Computed values

Crystal, Space group, Case, Method, Remark, Result
Pd2AuSn2, P-3m1, -, DFT-r2SCAN, -, density of states at the Fermi energy 0.26 per eV per atom
glassy S₆₅Sb₂₁Te₁₄, -, -, r²SCAN+rVV10, a learned potential made the glass, dens. 3.83 g/cm³
CdSb2, I4122, (411) surface, r²SCAN+rVV10, -, surface energy 0.56 J/m^2
SrCdSbF, "P4/nmm, tetragonal", -, r²SCAN+rVV10, -, compression modulus 50 GPa
Sr₄Zr₄O₁₁, "Pm, monoclinic", -, DFT-r2SCAN, -, elastic tensor component C44 79.5 GPa; elastic tensor component C55 92.3 GPa; elastic tensor component C66 75.2 GPa; elastic tensor component C15 -0.7 GPa; elastic tensor component C25 -3.5 GPa; elastic tensor component C35 3.7 GPa
La2CuS4, P21/c, electrons, r²SCAN+SOC, -, absolute Seebeck coefficient S(T = 600 K) at doping level N = 1e+18 cm⁻³ -740 uV/K; absolute Seebeck coefficient S(T = 600 K) at doping level N = 1e+19 cm⁻³ -541 uV/K; absolute Seebeck coefficient S(T = 600 K) at doping level N = 1e+20 cm⁻³ -343 uV/K; absolute Seebeck coefficient S(T = 600 K) at doping level N = 1e+21 cm⁻³ -144 uV/K
Zr₂Co₃Zn, "R3̄m, rhombohedral", -, DFT-r2SCAN, -, density of states at the Fermi energy 1.00 per eV per atom
(001)-oriented ordered Cd₀.₇₅Zn₀.₂₅Te surface, "I4̄2m, tetragonal", half a layer of Cd termination above 2 Te, r²SCAN+rVV10, -, isotropic surface stress f (tensile positive) 0.2 N/m
La3Ni2Ga3, P-62m, -, DFT-r2SCAN, -, occupation n_5d per La atom 2.3; occupied La 5d band center relative to the Fermi level -2.13 eV; occupation n_4f per La atom 0.2; occupied La 4f band center relative to the Fermi level -1.26 eV; occupation n_3d per Ni atom 8.9; occupied Ni 3d band center relative to the Fermi level -1.77 eV
LaRu₂ (111) [Fd3̄m]/Ga₄GeO₈ (201̄) [C2/m], -, -, r²SCAN+rVV10, -, minimum interfacial distance 2.23 Å; interfacial dipole energy -3.26 eV
Sr₂La₆Cu₃IrO₁₆, "C2/m, monoclinic", -, r²SCAN+U, -, net spin moment 0.07 μB per atom
Sr2ScGaTe5, Cmc21, -, r²SCAN+rVV10 shifted to the HSE06 gap, -, static index of refraction (electronic only) 2.88; electronic contribution to the dielectric constant 8.28; refractive index at 589 nm 3.28; optical birefringence (λ → ∞) 0.134; optical anisotropy Δn (589 nm) 0.272; direct optical absorption onset E_onset at 1 μm⁻¹ 1.35 eV
SrCl₂·2H₂O, "C2/c, monoclinic", -, r²SCAN and r²SCAN+rVV10, -, largest ω_LO among the polar modes 3602 cm-1
Na₂FeReO₆, "R3̄, rhombohedral", -, r²SCAN+U shifted to the HSE06 gap, -, calculated offset of the absorption onset above the band gap 0.11 eV; direct optical absorption onset E_onset at 10 μm⁻¹ 3.03 eV; absorption coefficient at 589 nm from direct transitions 0.00 per μm; photovoltaic efficiency limit of a 0.5 μm film from direct optical transitions 7.8 %
VCrP₂, "P3̄m1, trigonal", -, DFT-r2SCAN, -, logarithmic derivative of the magnetic moment with respect to volume 1.55; inverse volume compressibility 113 GPa
ScIn₂S₄, "Imma, orthorhombic", -, r²SCAN+SOC, -, volume per atom 23.3 Å³ per atom
LiRuO₄, "Cmcm, orthorhombic", -, DFT-r2SCAN, -, ruthenium 4d density of states at the Fermi energy per eV per ruthenium atom 1.42; oxygen 2p density of states at the Fermi energy per eV per oxygen atom 0.58
Cu6MnCm4S10, P-1, -, DFT-r2SCAN, -, average Cu Bader charge 0.47 e; average Mn Bader charge 1.26 e; average QTAIM charge on Cm 1.84 e; average S Bader charge -1.14 e
Cu3TaSe2S2, Cmm2, holes, HSE06+SOC, -, maximum S²σ/τ at 300 K 14 ×10¹⁰ W/(m K² s); maximum S²σ/τ at 600 K 37 ×10¹⁰ W/(m K² s); maximum S²σ/τ at 900 K 55 ×10¹⁰ W/(m K² s)
Ce₄UO₁₀, "I4/m, tetragonal", -, DFT-HSE06, -, calculated band gap E_g 0.29 eV
W₂GaC, "R3m, rhombohedral", on the lattice of V2GaC, DFT-r2SCAN, -, softest optical mode frequency at q = 0 (negative if unstable) 114.6 cm-1
Ta₂Ni₃S₈, "Pbam, orthorhombic", W_{Ta} center, r²SCAN with HSE06 band edges, further charges may be stable, (+1/0) CTL above the VBM 0.97 eV; (+1/0) CTL below the CBM 0.11 eV
MnTiS3, R-3, -, DFT-r2SCAN, -, energy above the ground-state hull 37 meV atom⁻¹; cohesive energy (E_coh) 4.66 eV per atom; mass per unit volume 3.57 g/cm³
Bi₃Sb₂Te₂, "C2/m, monoclinic", -, r²SCAN+rVV10, -, compression modulus 39 GPa
Ba2MnO4, I4/mmm, at 300 K, r²SCAN+U, -, phonon frequency at 50% of cumulative κ_lat (grain size 100 nm) 86 cm-1; phonon frequency at 90% of cumulative κ_lat (grain size 100 nm) 331 cm-1
h-WO₃, "P6₃/mcm, hexagonal", n-type carriers, HSE06+SOC, -, largest ratio of power factor to scattering time at 300 K with a thermopower of at least 100 μV/K in magnitude 4.1 ×10¹⁰ W/(m K² s)
Sr2MnTaO6, I4/mmm, -, r²SCAN+U, -, Mn–O nearest-neighbor distance 1.91 Å; Ta–O nearest-neighbor distance 1.97 Å; Sr–O nearest-neighbor distance 2.75 Å
monoclinic SrNb₂O₆, -, Nb_{Sr} center, r²SCAN with HSE06 band edges, further charges may be stable, unpaired electron number in the q = +3 state 0.00; unpaired electron number in the q = +2 state 1; unpaired electron number in the q = +1 state 0.00
ilmenite TiSnO₃, -, -, "strained cells' levels (r²SCAN, without spin-orbit coupling)", -, hole deformation potential 3.3 eV
Fe4PtAl5, P4/mmm, -, DFT-PBEsol, -, density of states within about 0.2 eV of the Fermi energy 0.850 states/eV per atom; spin polarisation in the vicinity of the Fermi level -55.56 %; maximum spin magnetic moment on a single atom 0.777 Bohr magnetons; MAE per atom (> 0 for easy axis) 0.013 meV atom⁻¹; magneto-crystalline anisotropy energy (MAE) per volume (positive values favour an easy axis) 0.167 MJ/m³; element-resolved orbital moment for the most magnetic element 0.033 Bohr magnetons
Sr₅CaSe₆, "C2/m, monoclinic", n-type carriers, r²SCAN+SOC, -, absolute Seebeck coefficient S(T = 300 K) at doping level N = 1e+18 cm⁻³ -492 uV/K; absolute Seebeck coefficient S(T = 300 K) at doping level N = 1e+19 cm⁻³ -296 uV/K; absolute Seebeck coefficient S(T = 300 K) at doping level N = 1e+20 cm⁻³ -122 uV/K; absolute Seebeck coefficient S(T = 300 K) at doping level N = 1e+21 cm⁻³ -28 uV/K
Ca₂AlNbO₆, "P2₁/c, monoclinic", -, DFT-r2SCAN, -, averaged Ca self-IFC 120 N/m; averaged Al self-IFC 284 N/m; averaged Nb self-IFC 523 N/m; averaged O self-IFC 216 N/m